Simulation summary

## Cd3Hg3S3TeSe2 (space group P31m)
AM05 results
cell volume V (Z = 1): 329.9 Å³

## LaPdZnGa₂ (space group No. 119)
DFT (LDA) results
cell volume V (Z = 2): 185.7 Å³